Task: estimate the HSE result for In2PAs (P3m1).
Answer: theoretical maximum bandgap in the neighbourhood of the Fermi energy 0.759 eV and theoretical HOMO-LUMO gap 0.759 eV

Task: estimate the LDA result for Se2O (C2).
Answer: directionally averaged hole effective mass (harmonic mean) 1.076 m_e